DFT results

r2SCAN+U predicts that K2Ni3F9 (space group P-3m1, trigonal) has a magnetic moment per atom of 0.4 μB per atom.

HSE06 gives BaTiO3 (space group P6_3/mmc, hexagonal) a computed direct gap Eg^dir of 3.30 eV. Experimentally, BaTiO3 (P4mm) has a smallest direct gap of 3.05 eV (298 K, optical absorption).